Computed values

When NaMgRhF6 (P-31c) is calculated with r2SCAN, the distance to the convex hull is 8 meV per atom, the cohesive energy is 4.27 eV per atom and the density is 3.84 g/cm³.

When BSi2P (I-42d) (at 4 GPa) is calculated with DD-r2SCANH, the computed lowest direct band-gap energy E_dir is 0.937 eV.

When a (110)-oriented Ruddlesden–Popper Sr3Ti2O7 surface (top layer half a plane of O, then Sr3Ti2O3, from the bulk band edges) is calculated with HSE06, the E_vac − E_CBM is 3.30 eV.

We ran r2SCAN+U on MnCr(PO4)2 (P2_1/m) and found that its b-axis hole effective mass is 3.2 m_e and its mh at 3° to [100] is 16 m_e.

When Co4Pt3 (I4/mmm) is calculated with PBEsol, the E_f is -0.03 eV per atom.

We ran HSE06 on Tl16Hg7RuTe16 (P1) and found that its computed minimum direct band gap is 0.91 eV.

When the junction between SrSnO3 and Pb0.5Sr0.5HfO3 on PrScO3(001) is calculated with a dielectric-dependent hybrid + SOC (remark: this method failed a lab check: barrier for electrons), the conduction band offset of Pb0.5Sr0.5HfO3 with respect to SrSnO3 is 1.270 eV.

When CoIn2 (P4/mmm) is calculated with r2SCAN, the first-neighbor distance r(Co–In) is 2.67 Å.

We ran r2SCAN + SOC on Se (elemental selenium) (C222_1) and found that its hole-band spin splitting is 29 meV, its coefficient α of the SOC-induced valence-band spin splitting is 0.43 eV Å and its conduction-band spin splitting is 69 meV.

When BaAu4Ga2Al (R-3m) is calculated with r2SCAN, the magnitude of e²qQ/h at the Ga site is 30.4 MHz, the highest-frequency Ga NQR line is 15.2 MHz, the Vzz(Al) is 0.36 ×10²¹ V/m², the aluminum electric field gradient (EFG) asymmetry parameter is 0.00, the magnitude of e²qQ/h at the Al site is 1.28 MHz and the highest-frequency Al NQR line is 0.385 MHz.

When lakargiite (calcium zirconium trioxide) (-0.8% uniaxial strain along [010]) is calculated with PET-OMAD-S (machine-learned potential), the strain energy is 0.626 meV per atom and the applied uniaxial stress (σ > 0 for tension) is -1.963 GPa.

We ran r2SCAN on Sc12Ni6Bi (Im-3) and found that its average QTAIM atomic volume of Sc is 14.3 Å3, its average QTAIM atomic volume of Ni is 25.0 Å3 and its average QTAIM atomic volume of Bi is 42.2 Å3.

When Re3B (Cmcm) is calculated with PBE (remark: from a calculation that gave no moduli), the C11 is 586 GPa, the C12 is 263 GPa, the C13 is 259 GPa, the C33 is 543 GPa, the C44 is -48.6 GPa and the C66 is 231 GPa.

We ran r2SCAN on HfZrO4 (hafnium zirconate) (Cmmm) and found that its Debye temperature ΘD from the average sound velocity is 541.8 K.

We ran r2SCAN on CoRh2Zn (P4/mmm) and found that its unscreened free-carrier plasma energy ħω_p is 5.21 eV, its lowest unscreened intraband plasma energy over electric-field directions is 4.91 eV, its plasmonic quality factor −ε1/ε2 at 633 nm is 0.30, its solar absorptivity of the opaque material is 36 %, its daylight transmission at 10 nm thickness is 18 % and its width of the energy range where the principal components of Re ε differ in sign is 0.00 eV.

We ran r2SCAN with HSE06 band edges on a Ru vacancy defect in arsenopyrite-type RuSbS (in the growth that favours it most) (remark: further charges may be stable) and found that its midgap formation energy is 2.26 eV.

When Sc2Pd3Cu2 (C2/m) is calculated with r2SCAN, the interband ε2 averaged over 800–2500 nm is 31.

When Y2Mg2Ge3 (C2/m) is calculated with r2SCAN, the unscreened free-carrier plasma energy ħω_p is 2.85 eV, the lowest unscreened intraband plasma energy over electric-field directions is 2.24 eV, the lowest plasmon excitation energy is 14.44 eV, the solar absorptivity of the opaque material is 53 %, the daylight transmission at 10 nm thickness is 30 % and the width of the energy range where the principal components of Re ε differ in sign is 0.00 eV.

We ran RPA@r2SCAN on RhPtCuAl (Pmmm) and found that its E_f is -0.62 eV per atom.

We ran r2SCAN on KRhPu2S4 (Cmcm) and found that its magnetic moment is 0.00 μB/atom.

When Mg5GaSn (P4/mmm) is calculated with r2SCAN, the interband ε2 averaged over 800–2500 nm is 24.

When MnNi4Ga3 (R-3m) is calculated with r2SCAN (remark: metallic, and in good metals electrons carry most of the heat), the bulk-to-shear modulus ratio is 3.21, the longitudinal sound velocity is 5.27 km/s, the transverse wave speed cT is 2.47 km/s, the average sound velocity is 2.78 km/s, the Debye temperature (ΘD) is 362 K and the minimum lattice thermal conductivity is 1.1 W/(m·K).

When orthorhombic disilver sulfate is calculated with GW (G0W0@r2SCAN), the computed lowest direct band-gap energy E_dir is 3.462 eV.

We ran HSE06 + SOC on mobile holes (h⁺) in SnWO4 (tin(II) tungstate) (P2_1/c) and found that its Seebeck coefficient (1e+18 cm⁻³ doping, 900 K) is 754 μV K⁻¹, its Seebeck coefficient (1e+19 cm⁻³ doping, 900 K) is 555 μV K⁻¹, its Seebeck coefficient (1e+20 cm⁻³ doping, 900 K) is 357 μV K⁻¹ and its Seebeck coefficient (1e+21 cm⁻³ doping, 900 K) is 158 μV K⁻¹.